FeCuZn4 [Cmmm, orthorhombic] was studied in DFT (r2SCAN), where its states at the Fermi level per eV per atom of its element (Fe 3d) equals 0.71, its states at the Fermi level per eV per atom of its element (Cu 3d) equals 0.084 and its states at the Fermi level per eV per atom of its element (Zn 3d) equals 0.008. La3Rh2In4 [P-6] was studied in DFT (r2SCAN), where its states at the Fermi level per eV per atom of its element (La 5d) equals 0.60, its states at the Fermi level per eV per atom of its element (La 4f) equals 0.075, its states at the Fermi level per eV per atom of its element (Rh 4d) equals 0.39, its states at the Fermi level per eV per atom of its element (In 5s) equals 0.026 and its states at the Fermi level per eV per atom of its element (In 5p) equals 0.49. Within DFT (r2SCAN), ScTi3 [P63/mmc, hexagonal] is found to have a states at the Fermi level per eV per atom of its element (Sc 3d) of 0.43 and a states at the Fermi level per eV per atom of its element (Ti 3d) of 0.88. Y3Mg9Pd2 [Immm, orthorhombic] was studied in DFT (r2SCAN), where its states at the Fermi level per eV per atom of its element (Y 4d) equals 1.85 and its states at the Fermi level per eV per atom of its element (Pd 4d) equals 0.17.